Simulation summary

crystal & space group & method & remark & result \\
\hline
hexagonal Mo$_2$KSbSe & P-6m2 & r2SCAN+rVV10 & - & total spin moment 0.00 μB/formula unit \\
tetragonal FeRh$_4$La$_2$As$_3$ & P-4m2 & AM05 & another spin order may be lower & magnetic moment 3.01 μB per formula unit \\
tetragonal Na$_3$ClO$_6$ & P-42m & DFT (r2SCAN) & - & total magnetic moment 0.00 μB per formula unit \\
Mg2MoCo5B2 & P4/mbm & DFT (r2SCAN) & - & total spin moment per formula unit 0.18 μB \\
orthorhombic RuZrTi$_2$O$_8$ & Immm & DFT (PBE) & another spin order may be lower & net magnetic moment 2.00 μB/formula unit \\
triclinic Mo$_4$SrBa$_3$O$_{16}$ & P1 & r2SCAN+U & - & magnetic moment per formula unit 0.00 μB \\
Gd2NiZn3 & Pmm2 & v2-sregTM & another spin order may be lower & total magnetic moment per formula unit 14.65 μB \\
monoclinic Cd$_2$Cs$_2$F$_7$ & C2/m & DFT (r2SCAN) & - & total magnetic moment per formula unit 1.00 μB \\
tetragonal Ni$_{33}$Ta$_8$Te$_8$ & P4mm & DFT (r2SCAN) & - & total spin moment per formula unit 0.00 μB \\
L21 Pd$_2$MnSb & - & WC & - & total spin moment 4.32 μB per formula unit \\
rhombohedral Sn$_2$TeS & R-3m & r2SCAN+rVV10 & - & total spin moment per formula unit 0.00 μB \\
CsAuO2 & Cmcm & hybrid DFT (HSE06) & - & net magnetic moment 0.00 μB per formula unit \\
cubic CaTlCl$_3$ & Pm-3m & hybrid DFT (HSE06) & - & total spin moment 0.00 μB per formula unit \\
tetragonal RuSrBa$_2$S$_6$ & I4/m & DFT (r2SCAN) & - & magnetic moment per formula unit 0.00 μB \\
CdI2-type CoO$_2$ & - & r2SCAN+U+rVV10 & - & net moment 0.00 μB/formula unit \\
ScNi4As2 & P42/mnm & DFT (r2SCAN) & - & magnetic moment 0.00 μB/formula unit \\